With PET-OMat-S (machine-learned potential), we obtain for TaVTe8 (space group P422) a unit cell volume (10 atoms) of 293.9 Å³.
With PET-MAD-S 1.6 (machine-learned potential), we obtain for Hg<sub>3</sub>Se<sub>2</sub>Te (space group P3m1, #156) a conventional cell volume (Z = 2) of 380.1 Å³.
Calculations on In<sub>5</sub>GaSe<sub>5</sub>S (space group P3m1, #156) with PBEsol+D3 yield a volume of the conventional unit cell (Z = 1) of 319.3 Å³.
With r2SCAN+rVV10, we obtain for La<sub>7</sub>FeBr<sub>12</sub> (lanthanum iron bromide) (space group R-3, #148) a cell volume V (hexagonal axes, 60 atoms) of 2054 Å³ and a volume per atom of 34.23 Å³.
With r2SCAN meta-GGA, we obtain for the La-Pt-Au-In compound La<sub>3</sub>Pt<sub>2</sub>AuIn<sub>3</sub> (space group P-62m, #189) a unit cell volume of 220.1 Å³ and a number of atoms in the cell of 9.
With r2SCAN meta-GGA, we obtain for Heusler Ru<sub>2</sub>TiGa a conventional cell volume (16 atoms) of 222.6 Å³ and a volume per atom of 13.91 Å³.
With HSE06 hybrid DFT, we obtain for roterbärite (CuPdBiSe<sub>3</sub>) a unit cell volume of 567.1 Å³, a number of atoms in the cell of 24 and a volume per atom of 23.63 Å³.
With HSE06 hybrid DFT, we obtain for Mo8SiGe3 (space group P422) a cell volume V of 178.5 Å³ and a number of formula units Z of 1.